| Crystal | Space group | Method | Cell volume V [Å³] | Number of formula units Z |
|---|---|---|---|---|
| Ca3Mg7Pd4 | C2/m | r²SCAN+rVV10 | 605.9 | 2 |